Within r²SCAN+U+rVV10, CsBiCrCl6 in C2 is found to have a magnetic moment per formula unit of 4.00 μB.